DFT results

Mg$_2$Rh$_2$RuSc$_5$ (P4/mbm) by r2SCAN → E$_{form}$ -0.52 eV atom⁻¹
FrNp$_2$O$_7$ (P2/m) by r2SCAN → E$_{form}$ -2.69 eV atom⁻¹
BrF$_6$Na (R-3m) by HSE06 → E$_{form}$ -1.29 eV atom⁻¹
Co$_8$Mn$_4$SiSn$_3$ (R-3m) by r2SCAN → E$_{form}$ -0.22 eV atom⁻¹
CrNi4 (I4/m) by MACE-MPA-0 (machine-learned potential) → E$_{form}$ 0.00 eV atom⁻¹
O$_7$Ta$_2$Th (C2/m) by r2SCAN → E$_{form}$ -3.44 eV atom⁻¹
Se$_3$TeVW (P3m1) by LDA → E$_{form}$ -0.55 eV atom⁻¹
Al$_3$NiRu (P3m1) by r2SCAN → E$_{form}$ -0.55 eV atom⁻¹